Calculated properties

r2SCAN+rVV10 predicts that lanthanum bismuth sulfide (La3BiS6) (R-3) (T/K = 300) has a lattice thermal conductivity within one 100 nm grain (a) of 1.7 W/(m K), a lattice thermal conductivity within one 100 nm grain (b) of 1.7 W/(m K) and a lattice thermal conductivity within one 100 nm grain (c) of 1.5 W/(m K). r2SCAN+U gives LiMn(CO3)(SO4) (P21) a mean Bader basin volume (Li) of 3.6 Å³, a mean Bader basin volume (Mn) of 8.4 Å³, a mean Bader basin volume (C) of 3.4 Å³, a mean Bader basin volume (S) of 3.5 Å³ and a mean Bader basin volume (O) of 16.6 Å³. r2SCAN meta-GGA gives Nb6PtAg (Pm-3) a colour CIELAB (L*) of 84, a colour CIELAB (a*) of 0.00, a colour CIELAB (b*) of -1 and a colour CIELAB (C*) of 1. r2SCAN meta-GGA gives the (010) surface of CaNiIn4 (Cmcm) (remark: on (010), N next to Ca, H to Ca and In) a barrier to splitting gaseous NH3 in r2SCAN of 0.60 eV, a barrier to splitting adsorbed NH3 in r2SCAN of 1.47 eV and a transition-state energy for splitting NH3 in r2SCAN of 0.595 eV. r2SCAN+rVV10 with HSE06 band edges gives interstitial H in 2H-WS2 (P63/mmc) a zero phonon line (hole capture at charge 0) of 1.01 eV, a relaxation energy (hole capture at charge 0) of 0.42 eV, a mean phonon energy (hole capture at charge 0) of 47 meV, a classical barrier to nonradiative capture (hole capture at charge 0) of 0.21 eV, an emission peak if radiative (hole capture at charge 0) of 0.60 eV and an emission width at 300 K (hole capture at charge 0) of 0.39 eV. HSE06 hybrid DFT gives iron scandium titanium oxide (Fe2ScTiO6) (R3) a calculated least direct gap of 2.55 eV. HSE06 hybrid DFT predicts that KMoSbO5 (P21/c) has a calculated band gap of 4.47 eV. HSE06 hybrid DFT gives magnesium cadmium sulfide (MgCd2S3) (Cmc21) a calculated least direct gap of 2.99 eV.